First-principles data

1. alpha-Bi2O3 (P21/c): DFT (r2SCAN) volume of the unit cell 324.6 Å³, number of atoms in the cell 20
2. orthorhombic cesium lead trichloride (Pnma, no. 62): r2SCAN+rVV10 conventional cell volume (Z = 4) 691.2 Å³